When ordered Cs₀.₂₅Rb₀.₇₅H [Pm-3m] is calculated with PET-OMAD-S (machine-learned potential) (remark: doubtful), the directionally averaged linear coefficient of thermal expansion (CTE) at 300 K is 44.56 10⁻⁶/K, the Grüneisen parameter at 300 K is 1.008, the Cp at 300 K is 40.88 J/(mol K) and the entropy (298.15 K) is 68.10 J/(mol K).
When metallic silver (Ag) is calculated with GGA-PBE, the directionally averaged linear coefficient of thermal expansion (CTE) at 300 K is 21.02 10⁻⁶/K, the Grüneisen parameter at 300 K is 2.511, the Cp at 300 K is 25.74 J/(mol K) and the entropy (298.15 K) is 44.26 J/(mol K). Measurements on Ag (Fm-3m) find a linear thermal expansion coefficient of 19.7 10⁻⁶/K (fcc (A1), 273 to 373 K), a Grüneisen parameter of 2.4 (300 K, nominal value), a heat capacity of 25.2 J/(mol K) (293 K, purest) and a standard entropy of 10.25 cal/(mol K) (298 K, heat capacity integration).